Calculations on MgGaAlSe2S2 (space group C2) with DFT (LDA) yield a unit-cell volume of 315.6 Å³ and a number of formula units Z of 2.